First-principles data

Formula, Space group, System, Theory, Result
L12 LuAl3, Pm-3m, -, r²SCAN, density of electronic states g(E) within roughly 0.2 eV on either side of the Fermi level 0.285 states/eV per atom; average electron speed at the Fermi level 8.662 10⁵ m/s; isotropically averaged Drude plasma energy 6.203 eV; directionally averaged resistivity–mean free path product 13.44 10⁻¹⁶ Ω m²
ZrSiC2, "P3m1, No. 156", +2.4% [11-20] uniaxial strain, GGA-PBEsol, V/N 13 Å³/atom
Ti2MnCu, "P4/nmm, No. 129", -, r²SCAN, formation energy per atom -0.1 eV/atom
CaCu5-type SrCu5, -, -, r²SCAN, density of electronic states g(E) within roughly 0.2 eV on either side of the Fermi level 0.458 states/eV per atom